First-principles data

Cu2Se (No. 90) by r²SCAN => permittivity at 633 nm (ε1) 7.5, permittivity at 633 nm (ε2) 5.5